r2SCAN run on CaCoN3 in C2/m finished: elastic constant C46 = -2.7 GPa
r2SCAN run on rubidium tetratitanate (Rb₂Ti₄O₉) in P6₃/m finished: magnetic moment per atom = 0.0 Bohr magnetons per atom
anisotropic Eliashberg theory in r²SCAN run on Zr₂AlN MAX phase finished: superconducting transition temperature from anisotropic Eliashberg theory in r2SCAN, including any correction for spin-orbit coupling = 0.4 K
r2SCAN run on Fe2RhPt8 in C2/m finished: average volume per atom = 15 Å3/atom
r2SCAN run on Cu₂HgPbS₄ in I-42m, at 4 GPa finished: minimum optical phonon frequency ω_min at the Γ point (imaginary modes negative) = 39.37 cm^-1
r2SCAN run on NiPd₂Zn₄ in I4/mmm finished: volume-normalized absorption cross section of a small nanosphere in water (400–700 nm) = 26 μm²/μm³, volume-normalized absorption cross section of a small nanosphere in water (700–1350 nm) = 4.6 μm²/μm³
r²SCAN+rVV10 run on CsScCl₂F₂ in P4/mmm finished: principal component of the electric field gradient at the cesium site = -4.58 ×10²¹ V/m², (V_xx − V_yy)/V_zz at the Cs site = 0.00, absolute value of eQV_zz/h at the cesium nucleus = 0.380 MHz, highest zero-field quadrupole resonance frequency of the Cs nuclei = 0.081 MHz, principal component of the electric field gradient at the scandium site = 2.82 ×10²¹ V/m², (V_xx − V_yy)/V_zz at the Sc site = 0.00
r2SCAN run on Ag4GeP10 in R3m, at 600 K (remark: metallic, and in good metals electrons carry most of the heat; the lattice part leaves out scattering by electrons, so may be too high) finished: κ_lat = 0.98 W/mK, lattice thermal conductivity without isotope scattering = 0.98 W/mK, lattice thermal conductivity κ_L for 100 nm grains = 0.76 W/mK, thermal diffusivity of the lattice = 0.48 mm²/s, isochoric heat capacity per unit volume = 2.03 MJ/(m³ K), heat-capacity-weighted anharmonic linewidth-to-frequency ratio in percent = 6.5